r2SCAN with HSE06 band edges gives an In-on-Cu antisite defect (In_Cu) in InCu2BSe4 (space group No. 82) (site 2c at 0 0.5 0.25) a number of unpaired spins in charge state +2 of 0.00, a number of unpaired spins in charge state +1 of 1 and a number of unpaired spins in charge state 0 of 0.00.
DFT (r2SCAN) predicts that ScNi4Zn (space group F-43m) has a density of electronic states at εF of 0.59 per eV per atom.
hybrid DFT (HSE06) predicts that RhCs2OCl5 (space group No. 63) has a theoretical min. direct gap of 2.62 eV.
DFT (r2SCAN) gives La2ScTaO7 (space group Imma) a tantalum 5d occupation number per atom of 2.3, an occupied Ta 5d band center relative to the valence band maximum of -3.81 eV, an oxygen 2p occupation number per atom of 4.9 and an occupied O 2p band center relative to the valence band maximum of -2.13 eV.
DFT (r2SCAN) predicts that Cs3KAu2O (space group Immm) has a convex hull distance ΔE_hull of 43 meV atom⁻¹, a crystal binding energy relative to isolated atoms of 2.47 eV/atom, a ρ_calc of 5.10 g/cm³ and a ΔEf with SOC of -0.638 eV/atom.
DFT (PBEsol) predicts that ordered Ba0.5Sr0.5AgP (space group No. 164) (remark: doubtful: the gap is so narrow that the bands may be crossed or inverted) has a theoretical bandgap energy of 0.04 eV.
r2SCAN+rVV10 gives ordered SnTe0.2S0.8 (space group No. 12) an electric field gradient Vzz at Te of -11.1 ×10²¹ V/m² and an electric field gradient asymmetry η at the tellurium nucleus of 0.44.
hybrid DFT (HSE06) gives AgNi3Ca2Sb4 (space group No. 115) a density of states within about 0.4 eV of the Fermi energy of 0.368 states/eV per atom.